Calculated properties

Within r2SCAN+rVV10, AuSb4Te7 [P-3m1] is found to have an absorptive part of the interband relative permittivity at 3 eV of 17 and an absorptive part of the interband relative permittivity at 5 eV of 2.7. Within DFT-r2SCAN, Hf4CuN2 [Cmcm] is found to have an absorptive part of the interband relative permittivity at 0.5 eV of 28, an absorptive part of the interband relative permittivity at 0.75 eV of 30, an absorptive part of the interband relative permittivity at 1 eV of 27, an absorptive part of the interband relative permittivity at 1.25 eV of 23, an absorptive part of the interband relative permittivity at 1.5 eV of 21 and an absorptive part of the interband relative permittivity at 2 eV of 15. TiFe4Al [F-43m] was studied in DFT-r2SCAN, where its absorptive part of the interband relative permittivity at 0.5 eV equals 87, its absorptive part of the interband relative permittivity at 0.75 eV equals 49, its absorptive part of the interband relative permittivity at 1 eV equals 53, its absorptive part of the interband relative permittivity at 1.25 eV equals 39, its absorptive part of the interband relative permittivity at 1.5 eV equals 33 and its absorptive part of the interband relative permittivity at 2 eV equals 25. SrNiPtAl5 [Imm2] was studied in DFT-r2SCAN, where its absorptive part of the interband relative permittivity at 3 eV equals 13 and its absorptive part of the interband relative permittivity at 5 eV equals 6.3. Within DFT-r2SCAN, Sc5Mo2C7 [Cmmm] is found to have an absorptive part of the interband relative permittivity at 3 eV of 14 and an absorptive part of the interband relative permittivity at 5 eV of 8.0. Y3Cu4Si4 [Immm] was studied in DFT-r2SCAN, where its absorptive part of the interband relative permittivity at 3 eV equals 17 and its absorptive part of the interband relative permittivity at 5 eV equals 9.7. Within DFT-r2SCAN, TaNb6Pt [Amm2] is found to have an absorptive part of the interband relative permittivity at 3 eV of 16 and an absorptive part of the interband relative permittivity at 5 eV of 15. LaSbTe [I4/mmm] was studied in r2SCAN+rVV10, where its absorptive part of the interband relative permittivity at 0.5 eV equals 4.0, its absorptive part of the interband relative permittivity at 0.75 eV equals 7.4, its absorptive part of the interband relative permittivity at 1 eV equals 12, its absorptive part of the interband relative permittivity at 1.25 eV equals 6.9, its absorptive part of the interband relative permittivity at 1.5 eV equals 5.6 and its absorptive part of the interband relative permittivity at 2 eV equals 3.7. Within DFT-r2SCAN, LaPt4Zn2Al [R-3m] is found to have an absorptive part of the interband relative permittivity at 0.5 eV of 76, an absorptive part of the interband relative permittivity at 0.75 eV of 55, an absorptive part of the interband relative permittivity at 1 eV of 34, an absorptive part of the interband relative permittivity at 1.25 eV of 30, an absorptive part of the interband relative permittivity at 1.5 eV of 30 and an absorptive part of the interband relative permittivity at 2 eV of 18. Within DFT-r2SCAN, Sc2AgSe [Cmcm] is found to have an absorptive part of the interband relative permittivity at 3 eV of 7.3 and an absorptive part of the interband relative permittivity at 5 eV of 5.9. Ag5Al7 [Amm2] was studied in DFT-r2SCAN, where its absorptive part of the interband relative permittivity at 0.5 eV equals 158, its absorptive part of the interband relative permittivity at 0.75 eV equals 93, its absorptive part of the interband relative permittivity at 1 eV equals 69, its absorptive part of the interband relative permittivity at 1.25 eV equals 52, its absorptive part of the interband relative permittivity at 1.5 eV equals 34 and its absorptive part of the interband relative permittivity at 2 eV equals 23. HfFeGe [I4/mmm] was studied in DFT-r2SCAN, where its absorptive part of the interband relative permittivity at 0.5 eV equals 41, its absorptive part of the interband relative permittivity at 0.75 eV equals 35, its absorptive part of the interband relative permittivity at 1 eV equals 28, its absorptive part of the interband relative permittivity at 1.25 eV equals 23, its absorptive part of the interband relative permittivity at 1.5 eV equals 21 and its absorptive part of the interband relative permittivity at 2 eV equals 17. MgPtGa6 [C2/m] was studied in DFT-r2SCAN, where its absorptive part of the interband relative permittivity at 0.5 eV equals 106, its absorptive part of the interband relative permittivity at 0.75 eV equals 86, its absorptive part of the interband relative permittivity at 1 eV equals 60, its absorptive part of the interband relative permittivity at 1.25 eV equals 43, its absorptive part of the interband relative permittivity at 1.5 eV equals 34 and its absorptive part of the interband relative permittivity at 2 eV equals 29. Within DFT-r2SCAN, La6NiRuIn2 [R-3] is found to have an absorptive part of the interband relative permittivity at 3 eV of 12 and an absorptive part of the interband relative permittivity at 5 eV of 7.4. Within DFT-r2SCAN, Y6RhSe3S2 [C2/m] is found to have an absorptive part of the interband relative permittivity at 0.5 eV of 58, an absorptive part of the interband relative permittivity at 0.75 eV of 32, an absorptive part of the interband relative permittivity at 1 eV of 27, an absorptive part of the interband relative permittivity at 1.25 eV of 14, an absorptive part of the interband relative permittivity at 1.5 eV of 7.5 and an absorptive part of the interband relative permittivity at 2 eV of 6.3. BaAuIn2Ga [I4mm] was studied in DFT-r2SCAN, where its absorptive part of the interband relative permittivity at 0.5 eV equals 19, its absorptive part of the interband relative permittivity at 0.75 eV equals 19, its absorptive part of the interband relative permittivity at 1 eV equals 21, its absorptive part of the interband relative permittivity at 1.25 eV equals 23, its absorptive part of the interband relative permittivity at 1.5 eV equals 27 and its absorptive part of the interband relative permittivity at 2 eV equals 18.